First-principles data

We ran r2SCAN+rVV10 on NaI2 [C2/c] and found that its iodine 5p occupation number per atom is 5.3 and its mean energy of the filled iodine 5p states measured from the Fermi level is -2.50 eV.
When SnAu4 [C2/m] is calculated with r²SCAN, the gold 5d occupation number per atom is 9.7, the mean energy of the filled gold 5d states measured from the Fermi level is -4.63 eV, the tin 5s occupation number per atom is 1.7, the mean energy of the filled tin 5s states measured from the Fermi level is -7.27 eV, the tin 5p occupation number per atom is 2.8 and the mean energy of the filled tin 5p states measured from the Fermi level is -4.42 eV.
We ran r²SCAN on Hf3RhN [Cmcm] and found that its hafnium 5d occupation number per atom is 2.8, its mean energy of the filled hafnium 5d states measured from the Fermi level is -2.55 eV, its rhodium 4d occupation number per atom is 8.2, its mean energy of the filled rhodium 4d states measured from the Fermi level is -3.22 eV, its nitrogen 2p occupation number per atom is 4.1 and its mean energy of the filled nitrogen 2p states measured from the Fermi level is -5.23 eV.
We ran r²SCAN on YbTl [Pm-3m] and found that its ytterbium 5d occupation number per atom is 1.6, its mean energy of the filled ytterbium 5d states measured from the Fermi level is -3.34 eV, its ytterbium 4f occupation number per atom is 13.8, its mean energy of the filled ytterbium 4f states measured from the Fermi level is -0.38 eV, its thallium 6s occupation number per atom is 1.2 and its mean energy of the filled thallium 6s states measured from the Fermi level is -6.88 eV.
When Ga3ZnBa2 [Fmmm] is calculated with r²SCAN, the gallium 4p occupation number per atom is 2.8 and the mean energy of the filled gallium 4p states measured from the Fermi level is -1.86 eV.
We ran r²SCAN on CaSeO4 [I4_1/amd] and found that its selenium 4p occupation number per atom is 1.4, its centre of gravity of the occupied Se 4p states with respect to the top of the valence band is -5.18 eV, its oxygen 2p occupation number per atom is 5.0 and its centre of gravity of the occupied O 2p states with respect to the top of the valence band is -1.99 eV.
When Ag2Rb3HP4O14 [P-1] is calculated with r²SCAN, the rubidium 4p occupation number per atom is 6.0, the centre of gravity of the occupied Rb 4p states with respect to the top of the valence band is -8.90 eV, the silver 4d occupation number per atom is 9.4, the centre of gravity of the occupied Ag 4d states with respect to the top of the valence band is -2.81 eV, the hydrogen 1s occupation number per atom is 0.4 and the centre of gravity of the occupied H 1s states with respect to the top of the valence band is -8.49 eV.
When WPdPt [Imm2] is calculated with r²SCAN, the tungsten 5d occupation number per atom is 4.9, the mean energy of the filled tungsten 5d states measured from the Fermi level is -3.25 eV, the palladium 4d occupation number per atom is 9.2, the mean energy of the filled palladium 4d states measured from the Fermi level is -3.84 eV, the platinum 5d occupation number per atom is 8.8 and the mean energy of the filled platinum 5d states measured from the Fermi level is -4.26 eV.
We ran r²SCAN on V2La2N3 [C2/m] and found that its lanthanum 5d occupation number per atom is 1.9, its mean energy of the filled lanthanum 5d states measured from the Fermi level is -2.56 eV, its lanthanum 4f occupation number per atom is 0.2, its mean energy of the filled lanthanum 4f states measured from the Fermi level is -2.14 eV, its vanadium 3d occupation number per atom is 3.5 and its mean energy of the filled vanadium 3d states measured from the Fermi level is -2.40 eV.
We ran r2SCAN+rVV10 on Al(NH3)2F3 [C2/m] and found that its fluorine 2p occupation number per atom is 5.7 and its centre of gravity of the occupied F 2p states with respect to the top of the valence band is -2.16 eV.
When TlTaP2O8 [C2/m] is calculated with r²SCAN, the phosphorus 3p occupation number per atom is 1.1, the centre of gravity of the occupied P 3p states with respect to the top of the valence band is -5.28 eV, the oxygen 2p occupation number per atom is 5.0 and the centre of gravity of the occupied O 2p states with respect to the top of the valence band is -3.10 eV.
When YCoC2 [Cc] is calculated with r²SCAN, the yttrium 4d occupation number per atom is 1.9, the mean energy of the filled yttrium 4d states measured from the Fermi level is -3.80 eV, the cobalt 3d occupation number per atom is 7.8, the mean energy of the filled cobalt 3d states measured from the Fermi level is -1.98 eV, the carbon 2p occupation number per atom is 3.3 and the mean energy of the filled carbon 2p states measured from the Fermi level is -5.26 eV.
We ran r²SCAN on RhCoZr2Sb2 [Pm] and found that its zirconium 4d occupation number per atom is 3.1, its centre of gravity of the occupied Zr 4d states with respect to the top of the valence band is -2.09 eV, its cobalt 3d occupation number per atom is 8.0, its centre of gravity of the occupied Co 3d states with respect to the top of the valence band is -1.29 eV, its rhodium 4d occupation number per atom is 8.4 and its centre of gravity of the occupied Rh 4d states with respect to the top of the valence band is -2.69 eV.
When RhFeScSi2 [I-4m2] is calculated with r²SCAN, the scandium 3d occupation number per atom is 1.8, the mean energy of the filled scandium 3d states measured from the Fermi level is -2.19 eV, the iron 3d occupation number per atom is 7.0, the mean energy of the filled iron 3d states measured from the Fermi level is -1.83 eV, the rhodium 4d occupation number per atom is 8.4 and the mean energy of the filled rhodium 4d states measured from the Fermi level is -3.58 eV.
We ran r²SCAN on LaNiRhGa [R3m] and found that its rhodium 4d occupation number per atom is 8.4, its mean energy of the filled rhodium 4d states measured from the Fermi level is -2.55 eV, its gallium 4s occupation number per atom is 1.2, its mean energy of the filled gallium 4s states measured from the Fermi level is -7.17 eV, its gallium 4p occupation number per atom is 2.2 and its mean energy of the filled gallium 4p states measured from the Fermi level is -2.97 eV.
When Zn2PdCaSi [Imm2] is calculated with r²SCAN, the palladium 4d occupation number per atom is 9.5, the mean energy of the filled palladium 4d states measured from the Fermi level is -3.46 eV, the zinc 3d occupation number per atom is 10, the mean energy of the filled zinc 3d states measured from the Fermi level is -7.52 eV, the silicon 3p occupation number per atom is 3.8 and the mean energy of the filled silicon 3p states measured from the Fermi level is -2.95 eV.
When U2ScNa3N6 [C2/m] is calculated with r²SCAN, the nitrogen 2p occupation number per atom is 3.9 and the centre of gravity of the occupied N 2p states with respect to the top of the valence band is -1.95 eV.
When VCr2ZnO6 [P1] is calculated with r2SCAN+U, the oxygen 2p occupation number per atom is 5.0 and the centre of gravity of the occupied O 2p states with respect to the top of the valence band is -4.23 eV.
We ran r²SCAN on ZnYCsO3 [Cmcm] and found that its oxygen 2p occupation number per atom is 5.2 and its centre of gravity of the occupied O 2p states with respect to the top of the valence band is -1.53 eV.
When TiZr6Sb2 [P-62m] is calculated with r²SCAN, the antimony 5p occupation number per atom is 3.7 and the mean energy of the filled antimony 5p states measured from the Fermi level is -3.65 eV.
When InAu6Ag [Amm2] is calculated with r²SCAN, the silver 4d occupation number per atom is 9.8, the mean energy of the filled silver 4d states measured from the Fermi level is -4.82 eV, the gold 5d occupation number per atom is 9.7, the mean energy of the filled gold 5d states measured from the Fermi level is -4.49 eV, the indium 5s occupation number per atom is 1.4 and the mean energy of the filled indium 5s states measured from the Fermi level is -6.30 eV.
When BaAl2P4O14 [P-1] is calculated with r²SCAN, the oxygen 2p occupation number per atom is 5.1 and the centre of gravity of the occupied O 2p states with respect to the top of the valence band is -2.92 eV.
When CeSi3N5 [P212121] is calculated with r²SCAN, the cerium 5d occupation number per atom is 1.2, the centre of gravity of the occupied Ce 5d states with respect to the top of the valence band is -4.05 eV, the cerium 4f occupation number per atom is 1.2, the centre of gravity of the occupied Ce 4f states with respect to the top of the valence band is -0.30 eV, the silicon 3p occupation number per atom is 1.1 and the centre of gravity of the occupied Si 3p states with respect to the top of the valence band is -6.60 eV.
We ran r²SCAN on Ga4NiCo2Mn [R-3m] and found that its manganese 3d occupation number per atom is 5.7, its mean energy of the filled manganese 3d states measured from the Fermi level is -3.13 eV, its cobalt 3d occupation number per atom is 8.0, its mean energy of the filled cobalt 3d states measured from the Fermi level is -2.02 eV, its nickel 3d occupation number per atom is 8.9 and its mean energy of the filled nickel 3d states measured from the Fermi level is -2.49 eV.
We ran r2SCAN+rVV10 on C11H11N3O2 [Cc] and found that its nitrogen 2p occupation number per atom is 3.3 and its centre of gravity of the occupied N 2p states with respect to the top of the valence band is -4.54 eV.
We ran r²SCAN on YZr2Ga4 [I4/mmm] and found that its gallium 4p occupation number per atom is 2.2 and its mean energy of the filled gallium 4p states measured from the Fermi level is -2.63 eV.
We ran r2SCAN+rVV10 on C14H10Cl2Cu2N4 [P2_1/c] and found that its copper 3d occupation number per atom is 9.6, its centre of gravity of the occupied Cu 3d states with respect to the top of the valence band is -0.93 eV, its carbon 2p occupation number per atom is 2.6, its centre of gravity of the occupied C 2p states with respect to the top of the valence band is -6.19 eV, its nitrogen 2p occupation number per atom is 3.1 and its centre of gravity of the occupied N 2p states with respect to the top of the valence band is -5.96 eV.
When NaCuZrS3 [Cmcm] is calculated with r²SCAN, the copper 3d occupation number per atom is 9.6, the centre of gravity of the occupied Cu 3d states with respect to the top of the valence band is -2.54 eV, the zirconium 4d occupation number per atom is 2.7, the sulfur 3p occupation number per atom is 4.8 and the centre of gravity of the occupied S 3p states with respect to the top of the valence band is -3.35 eV.
When Pt2Sc [I4_1/amd] is calculated with r²SCAN, the scandium 3d occupation number per atom is 1.8, the mean energy of the filled scandium 3d states measured from the Fermi level is -3.11 eV, the platinum 5d occupation number per atom is 9.0 and the mean energy of the filled platinum 5d states measured from the Fermi level is -3.55 eV.
When TiZnBi2O6 [Cm] is calculated with r2SCAN+rVV10, the titanium 3d occupation number per atom is 2.0, the centre of gravity of the occupied Ti 3d states with respect to the top of the valence band is -4.35 eV, the oxygen 2p occupation number per atom is 5.0 and the centre of gravity of the occupied O 2p states with respect to the top of the valence band is -3.59 eV.
We ran r²SCAN on Co4Ba3Ge4 [I-43m] and found that its barium 5p occupation number per atom is 5.9, its mean energy of the filled barium 5p states measured from the Fermi level is -13.46 eV, its cobalt 3d occupation number per atom is 7.9, its mean energy of the filled cobalt 3d states measured from the Fermi level is -1.92 eV, its germanium 4s occupation number per atom is 1.6 and its mean energy of the filled germanium 4s states measured from the Fermi level is -8.40 eV.
When FeGdON [Pca2_1] is calculated with r²SCAN, the gadolinium 5d occupation number per atom is 1.3, the centre of gravity of the occupied Gd 5d states with respect to the top of the valence band is -3.97 eV, the gadolinium 4f occupation number per atom is 7.1, the centre of gravity of the occupied Gd 4f states with respect to the top of the valence band is -4.07 eV, the iron 3d occupation number per atom is 6.3 and the centre of gravity of the occupied Fe 3d states with respect to the top of the valence band is -2.76 eV.